First-principles data

According to r2SCAN, NiZr2S4 (Cm) has an elastic stiffness C46 of -17.1 GPa.
According to r2SCAN+rVV10, KGaPaCl6 (P-31c, no. 163) has an atomic volume of 32.4 Å³/atom.